DFT results

Calculations on orthorhombic Ti2TaNbC4 (titanium tantalum niobium carbide) [Pmm2] with MACE-MPA-0 (machine-learned potential) yield a K0 of 307 GPa.
Calculations on cubic Cu3TiSe4 (copper titanium selenide) [P-43m] with r2SCAN meta-GGA yield an elastic tensor component C11 of 63.4 GPa, an elastic tensor component C12 of 15.8 GPa and an elastic tensor component C44 of 11.0 GPa.
Calculations on K-dawsonite (potassium aluminum hydroxycarbonate) with r2SCAN meta-GGA (remark: without LO-TO splitting) yield a highest phonon wavenumber at q = 0 (without LO–TO splitting) of 3573 1/cm.
Calculations on rhombohedral Pd3S2 (palladium sulfide) [R32] with r2SCAN meta-GGA yield a shear modulus G of 33.9 GPa, a Young's modulus of elasticity of 92.6 GPa, a ν of 0.36, a volumetric mass density of 7.41 g/cm^3, a B of 113 GPa and a universal anisotropic index of 0.58.
Calculations on C on S's site next to F on S's site in 2H-MoS2 [P63/mmc] with r2SCAN meta-GGA (remark: at or just beyond a band edge in HSE06) yield a (+1/0) level relative to the valence band maximum of -0.14 eV.
Calculations on the (001) surface of tetragonal Pr9Ga4 intermetallic [I4/m] (Pr9Ga4 termination above Pr9Ga4) with r2SCAN meta-GGA yield a surface relaxation Δz of the outer Ga atoms (relative to the slab center, outward positive) of -0.25 Å.
With r2SCAN+rVV10, we obtain for monoclinic K2PbHgI4 (potassium lead mercury iodide) [C2/m] a VBM-referenced center of mass of the occupied Hg 5d partial DOS of -4.67 eV, an I 5p orbital occupancy per atom of 5.5 and a VBM-referenced center of mass of the occupied I 5p partial DOS of -1.29 eV.
Calculations on rocksalt yttrium monoarsenide [Fm-3m] with r2SCAN meta-GGA (remark: metallic, and in good metals electrons carry most of the heat) yield an electron thermal conductivity ke at 300 K (WF law) of 19 W/mK, a Pugh's ratio B/G of 1.42, a longitudinal elastic wave velocity (vl) of 5.37 km s⁻¹, a transverse sound velocity of 3.23 km s⁻¹, a vm of 3.58 km s⁻¹, a θ_Debye of 366 K and a minimum phonon thermal conductivity of 0.78 W/mK.
With r2SCAN meta-GGA, we obtain for Si on Ge's site next to a vacancy of Ge in rutile GeO2 [P42/mnm] (remark: the host may rearrange around Si_Ge–v_Ge(0); Si_Ge–v_Ge can rearrange into a lower defect) a metastable (0/-1) level relative to the valence band maximum of 0.50 eV.
Calculations on the (115) surface of tetragonal VNi15Sn4 intermetallic [P4/mmm] with RPBE yield a hydrogen adsorption energy calculated with the RPBE functional of -0.75 eV, a ΔE_OH* (RPBE) of -0.76 eV and an E_ads(H) − E_ads(OH) (RPBE) of 0.02 eV.
With r2SCAN+rVV10, we obtain for monoclinic Cs2Pr2ThTe6 (cesium praseodymium thorium telluride) [C2/m] a hole effective mass along the a axis of 0.50 m_0, a hole effective mass along [010] of 0.58 m_0 and an effective hole mass along the ab-plane normal of 14 m_0.
Calculations on hexagonal Ca3In intermetallic [P63/mmc] with r2SCAN meta-GGA yield an electric field gradient Vzz at Ca of -0.47 ×10²¹ V/m², an asymmetry parameter of the electric field gradient at Ca of 0.27, an unsigned quadrupole coupling constant (QCC) of Ca of 0.464 MHz, a maximum calcium nuclear quadrupole resonance (NQR) frequency of 0.099 MHz, an electric field gradient Vzz at In of -4.85 ×10²¹ V/m² and an asymmetry parameter of the electric field gradient at In of 0.00.
Calculations on orthorhombic W3B2 (tungsten boride) [Cmmm] with DFT (PBEsol) yield a ΔHf of -0.33 eV per atom.
Calculations on orthorhombic Cs5AsS4Br2 [Amm2] with r2SCAN+rVV10 yield a ΔE_hull of 86 meV/atom, a crystal binding energy relative to isolated atoms of 3.19 eV per atom and a volumetric mass density of 3.50 g/cm^3.
Calculations on monoclinic CaCuScSe3 (calcium copper scandium selenide) [P21/m] with r2SCAN+SOC (remark: The undoped crystal's own electrons and holes change the coefficient by 10 μV/K or more up to 10¹⁸ per cm³ at 600 K and up to 10¹⁹ at 900 K, and the second set's often at heavier doping and lower temperature too. Those values, of which some even have their sign reversed, hang on the gap, and on giving electrons and holes the same relaxation time. r2SCAN usually makes a gap too narrow. HSE06 gives these bands a gap of 1.21 eV) yield a Seebeck coefficient at zero doping and 300 K with 1/τ(E) ∝ DOS(E) of -604 μV/K, a Seebeck coefficient at zero doping and 600 K with 1/τ(E) ∝ DOS(E) of -369 μV/K and a Seebeck coefficient at zero doping and 900 K with 1/τ(E) ∝ DOS(E) of -264 μV/K.
Calculations on tetragonal NaLiWO4 (sodium lithium tungsten oxide) [I-4] (lattice fixed to that of NaLiCrO4) with G0W0+BSE yield a binding energy of the lowest zero-momentum exciton of 3.213 eV, an excitation energy of the lowest-lying bright excitonic state of 5.376 eV and a n at 589 nm including e–h interaction of 1.682.